Computed values

Formula, Symmetry, Functional, 600 K electron velocity roll-off from the peak field Ep to 2E_p [%], Maximum of the electron velocity–field curve at 600 K [10⁷ cm/s], Field required for 90% of maximum electron velocity at 600 K [kV/cm], Electron drift mobility in the field direction from Monte Carlo simulation at 600 K [cm2/V·s], Field of maximum electron drift velocity E_peak (T = 600 K) [kV/cm], Average electron energy at 100 kV/cm and 600 K [eV]
tetragonal Li2HgGeO4, "I-42m, No. 121", ensemble Monte Carlo (on r2SCAN's valleys corrected by HSE06), 33, 1.658, 410, 43, 550, 0.088